Simulation summary

Formula & Space group & Theory & Result \\
\hline
PbGe3O8 & No. 71 & PBEsol & cell volume V (24 atoms) 254.1 Å³; volume per atom 10.59 Å³ \\
Sr2OsH6 & No. 225 & r2SCAN+SOC & volume of the conventional unit cell 442.8 Å³; number of formula units Z 4 \\
CaMgAl & No. 189 & PBEsol & unit-cell volume (Z = 3) 225.7 Å³; volume per atom 25.08 Å³ \\
CaMnF6 & No. 149 & PET-OMat-S+D3(BJ) (machine-learned potential) & unit cell volume 111.5 Å³; number of atoms in the cell 8 \\
CsCuS6 & No. 2 & optB88-vdW & unit cell volume (Z = 4) 811.5 Å³ \\
InVO4-III & - & LDA & unit cell volume 316.8 Å³; number of formula units Z 4; volume per atom 13.20 Å³ \\
CsPb(CO3)F & P-6m2 & r²SCAN & unit cell volume 126.5 Å³; number of formula units Z 1; volume per atom 18.07 Å³ \\
GeSi7 & No. 12 & Tersoff (force field) & conventional cell volume 650.7 Å³; number of formula units Z 4 \\
MnFe3Si4 & R3 & r²SCAN & unit-cell volume (hexagonal axes, 24 atoms) 266.9 Å³; volume per atom 11.12 Å³ \\
Hg3Cd3SSe5 & No. 156 & PET-OMat-S (machine-learned potential) & volume of the conventional unit cell 356.8 Å³; number of formula units Z 1 \\
AuAlS2 & R3m & LDA & volume of the unit cell (hexagonal axes) 210.0 Å³; number of atoms in the cell 12; volume per atom 17.50 Å³ \\
Sr3Tc2O8 & No. 166 & PBEsol & unit cell volume (hexagonal axes, 39 atoms) 570.9 Å³ \\
Fe5Co6Pt2Cu & No. 99 & PBEsol & unit-cell volume (14 atoms) 161.8 Å³ \\
InGaAl2N4 & No. 8 & PBEsol & volume of the unit cell (16 atoms) 189.2 Å³; volume per atom 11.82 Å³ \\
K2PrNdSe4 & No. 10 & r2SCAN+rVV10 & volume of the unit cell (8 atoms) 245.8 Å³ \\
Ag2GeSTe2 & Cmc21 & PBEsol & unit cell volume 647.1 Å³; number of atoms in the cell 24 \\
Cd2Zn3Se5 & No. 44 & r²SCAN & unit cell volume 500.0 Å³; number of atoms in the cell 20; volume per atom 25.00 Å³ \\
BaSrZrNbO6 & No. 216 & PBEsol & cell volume V 551.2 Å³; number of atoms in the cell 40 \\
Ga6AlN3As4 & No. 160 & PBE+D3 & volume of the conventional unit cell (hexagonal axes) 757.0 Å³; number of atoms in the cell 42 \\
hexagonal perovskite Ba5Ta4O15 & - & r²SCAN & unit cell volume 345.1 Å³; number of atoms in the cell 24; volume per atom 14.38 Å³ \\
Ba2VI6 & No. 14 & r2SCAN+U+rVV10 & unit cell volume 708.1 Å³; number of atoms in the cell 18 \\
CuPb2As3 & No. 9 & PET-MAD-S 1.6 (machine-learned potential) & conventional cell volume 660.9 Å³; number of atoms in the cell 24; volume per atom 27.54 Å³ \\
Ni5GaP & No. 123 & r²SCAN & volume of the conventional unit cell 78.76 Å³; number of atoms in the cell 7 \\
SnGe & No. 166 & GFN1-xTB (tight binding) & volume of the conventional unit cell (hexagonal axes) 343.6 Å³; number of formula units Z 6; volume per atom 28.64 Å³ \\